DFT results

formula  space group  functional  result
ordered MgW₀.₅Mo₀.₅O₃  P2₁/c, monoclinic  r2SCAN+U  elastic constant (C11) 301 GPa; elastic constant (C12) 158 GPa; elastic constant (C13) 109 GPa; elastic constant (C22) 358 GPa; elastic constant (C23) 118 GPa; elastic constant (C33) 311 GPa
Y2NiRh2Si3  Amm2  r2SCAN meta-GGA  elastic constant (C11) 264 GPa; elastic constant (C12) 101 GPa; elastic constant (C13) 101 GPa; elastic constant (C22) 232 GPa; elastic constant (C23) 88.9 GPa; elastic constant (C33) 252 GPa
Rh1 Zr1  Pm3̄m, cubic  r2SCAN meta-GGA  elastic constant (C11) 186 GPa; elastic constant (C12) 170 GPa; elastic constant (C44) 41.2 GPa
Be1 K2 O2  P2₁/c, monoclinic  r2SCAN meta-GGA  elastic constant (C44) 22.1 GPa; elastic constant (C55) 10.4 GPa; elastic constant (C66) 13.4 GPa; elastic constant (C15) -2.9 GPa; elastic constant (C25) -6.7 GPa; elastic constant (C35) -3.1 GPa
antiperovskite Ni₃CuN  -  r2SCAN meta-GGA  elastic constant (C11) 382 GPa; elastic constant (C12) 138 GPa; elastic constant (C44) 60.9 GPa
La2 O1 Se2  Ibam, orthorhombic  r2SCAN meta-GGA  elastic constant (C44) 27.1 GPa; elastic constant (C55) 36.4 GPa; elastic constant (C66) 32.4 GPa
Ba1 Sb2 Sn1 Zn1  Cmc2₁, orthorhombic  r2SCAN+rVV10  elastic constant (C44) 15.9 GPa; elastic constant (C55) 25.1 GPa; elastic constant (C66) 39.7 GPa
ordered Mg₂PtGa₀.₅Al₀.₅  P6̄m2, hexagonal  r2SCAN meta-GGA  elastic constant (C11) 196 GPa; elastic constant (C12) 88.7 GPa; elastic constant (C13) 49.8 GPa; elastic constant (C33) 134 GPa; elastic constant (C44) 54.8 GPa
Al3 Ca1 O7 Y1  P2₁, monoclinic  r2SCAN meta-GGA  elastic constant (C46) -2.4 GPa
Cr3 O14 P4  P1̄, triclinic  r2SCAN+U  elastic constant (C24) -3.1 GPa; elastic constant (C25) 9.7 GPa; elastic constant (C26) -19.2 GPa; elastic constant (C34) -20.2 GPa; elastic constant (C35) -12.4 GPa; elastic constant (C36) -2.7 GPa
C6H4BaN2O5  P-1  r2SCAN+rVV10  elastic constant (C45) -0.4 GPa; elastic constant (C46) 0.2 GPa; elastic constant (C56) -0.3 GPa
MoFeNi  C2/m  r2SCAN meta-GGA  elastic constant (C46) -36.4 GPa
double perovskite Ba₂CaOsO₆  -  r2SCAN meta-GGA  elastic constant (C11) 220 GPa; elastic constant (C12) 77.1 GPa; elastic constant (C44) 55.5 GPa
In6 Y1 Zr1  P4/mmm, tetragonal  r2SCAN meta-GGA  elastic constant (C11) 105 GPa; elastic constant (C12) 52.2 GPa; elastic constant (C13) 52.1 GPa; elastic constant (C33) 105 GPa; elastic constant (C44) 24.3 GPa; elastic constant (C66) 23.0 GPa
FePS3  C2/m  r2SCAN+rVV10  elastic constant (C44) 8.6 GPa; elastic constant (C55) 8.6 GPa; elastic constant (C66) 37.1 GPa; elastic constant (C15) 1.9 GPa; elastic constant (C25) -1.8 GPa; elastic constant (C35) 0.3 GPa
Ba2 Bi5 In2  P4/mmm, tetragonal  r2SCAN+rVV10  elastic constant (C11) 48.1 GPa; elastic constant (C12) 43.4 GPa; elastic constant (C13) 36.5 GPa; elastic constant (C33) 50.8 GPa; elastic constant (C44) 16.4 GPa; elastic constant (C66) 15.4 GPa